Calculated properties

## tetragonal LiMg$_{2}$AlO$_{4}$ [I$\bar{4}$2m]
r²SCAN+D3(BJ)-ATM results
remark: doubtful
hole effective mass (harmonic mean over directions): 3.669 m_0

## rhombohedral Ge$_{6}$HfSe$_{8}$ [R$\bar{3}$]
TASK results
hole effective mass (harmonic mean over directions): 1.979 m_0

## Li2HgS2 [I4/mmm]
SCAN results
hole effective mass (harmonic mean over directions): 0.764 m_0

## orthorhombic Cd$_{4}$ZnS$_{2}$Se$_{3}$ [Imm2]
r²SCAN results
hole effective mass (harmonic mean over directions): 0.322 m_0

## tetragonal K$_{2}$HgGeSe$_{4}$ [I$\bar{4}$2m]
vdW-DF3-opt1 results
remark: doubtful
hole effective mass (harmonic mean over directions): 1.103 m_0

## cubic KAg$_{3}$ZrSe$_{4}$ [P$\bar{4}$3m]
r²SCAN results
hole effective mass (harmonic mean over directions): 0.715 m_0

## monoclinic SrCaTi$_{2}$SnO$_{8}$ [Cm]
LDA results
remark: doubtful
hole effective mass (harmonic mean over directions): 2.631 m_0

## rhombohedral Cu$_{3}$TaS$_{3}$Te [R3m], -2% uniaxial deformation along [1$\bar{1}$00]
GGA-PBEsol results
hole effective mass (harmonic mean over directions): 0.564 m_0
E$_{strain}$: 1.716 meV per atom
applied uniaxial stress (σ > 0 for tension): -1.221 GPa

## monoclinic SiGe$_{5}$N$_{8}$ [Cc]
r²SCAN results
remark: doubtful
hole effective mass (harmonic mean over directions): 1.493 m_0

## orthorhombic SrPbHf$_{2}$O$_{6}$ [Imm2]
r²SCAN results
hole effective mass (harmonic mean over directions): 1.840 m_0
50th-percentile optical transition energy: 7.565 eV

## monoclinic HfSSe [C2/m], 2D sheet, 3-layer
mTASK results
hole effective mass (harmonic mean over directions): 0.242 m_0

## CN [Pnnm], at 16 GPa
TASK results
hole effective mass (harmonic mean over directions): 0.568 m_0

## trigonal NiPtO$_{4}$ [P$\bar{3}$m1], -2% uniaxial deformation along [0001]
optB88-vdW results
remark: doubtful: the gap is so narrow that the bands may be inverted
hole effective mass (harmonic mean over directions): 2.573 m_0

## rhombohedral ScCd$_{2}$BiO$_{6}$ [R3]
r²SCAN results
hole effective mass (harmonic mean over directions): 2.643 m_0

## orthorhombic Al$_{2}$SnO$_{5}$ [Cmcm]
HLE17 results
remark: doubtful
hole effective mass (harmonic mean over directions): 2.882 m_0

## monoclinic Ba$_{2}$SiGeSe$_{6}$ [C2]
r²SCAN+rVV10 results
hole effective mass (harmonic mean over directions): 1.018 m_0